DFT results

r²SCAN run on monoclinic Cu3SnO4 (space group Cm) finished: magnetic moment = 1.01 μB per formula unit
r²SCAN+U run on FeTi2O5 (space group Cmcm) finished: magnetic moment = 0.00 μB per formula unit
r²SCAN run on orthorhombic ZrNiB2 (space group Pnma) finished: magnetic moment = 0.00 μB per formula unit
HSE run on rhombohedral Ti3CrCuTe8 (space group R3m) (remark: another spin order may be lower) finished: magnetic moment = 3.01 μB per formula unit
r²SCAN run on tetragonal HoAu2Si2 (space group I4/mmm) (remark: other calculations of this phase find no net moment) finished: magnetic moment = 3.79 μB per formula unit
r²SCAN run on monoclinic Ca2PdInO6 (space group P2_1/c) finished: magnetic moment = 0.99 μB per formula unit
r²SCAN run on rhombohedral Ni2O3 (nickel(III) oxide) (space group R-3c) finished: magnetic moment = 2.0 μB per formula unit
r²SCANh run on monoclinic La2IrTa3O12 (space group P2_1) finished: magnetic moment = 0.00 μB per formula unit
r²SCAN run on RhGe3BP4 (space group P1) finished: magnetic moment = 0.00 μB per formula unit
LAK run on monoclinic CrPdOSe (space group Cm) finished: magnetic moment = 0.00 μB per formula unit
GGA-PBEsol run on tetragonal Li2AgAsSe4 (space group I-42m) finished: magnetic moment = 0.00 μB per formula unit
r²SCAN+D4 run on trigonal Er2AsBr2 (space group P-3m1) (remark: 4f moments left out) finished: magnetic moment = 0.00 μB per formula unit
r²SCAN run on rhombohedral Cr2GaN (space group R3m) (remark: another spin order may be lower) finished: magnetic moment = 4.77 μB per formula unit
r²SCAN run on orthorhombic Ce3Mn4Ge4 (space group Immm) (remark: the magnetic order is undecided) finished: magnetic moment = 0.00 μB per formula unit
r²SCAN+rVV10 run on rhombohedral MnTa4C2S4 (space group R-3m) (remark: the magnetic order is undecided) finished: magnetic moment = 0.00 μB per formula unit
r²SCAN+U run on monoclinic CuNi(BO3)F (space group Pc) finished: magnetic moment = 0.00 μB per formula unit
r²SCAN+rVV10 run on orthorhombic K2LiBP2 (space group Immm) finished: magnetic moment = 0.00 μB per formula unit
r²SCAN run on rhombohedral LiNiF3 (space group R-3) finished: magnetic moment = 0.01 μB per formula unit
r²SCAN run on rhombohedral GaAlO3 (space group R-3) finished: magnetic moment = 0.00 μB per formula unit
mBEEF run on hexagonal MnNi5 (space group P-62m) finished: magnetic moment = 6.95 μB per formula unit
r²SCAN run on orthorhombic Ta6Mo5Co (space group Immm) finished: magnetic moment = 0.00 μB per formula unit
SOGGA run on monoclinic Mn2Co4AlSi (space group C2/m) (remark: another spin order may be lower) finished: magnetic moment = 9.00 μB per formula unit
r²SCAN+rVV10 run on orthorhombic CaFe4(AsO4)2(SO4)4 (space group Fddd) finished: magnetic moment = 0.00 μB per formula unit
r²SCAN run on orthorhombic VOF2 (vanadium oxydifluoride) (space group Imm2) (remark: another spin order may be lower) finished: magnetic moment = 1.0 μB per formula unit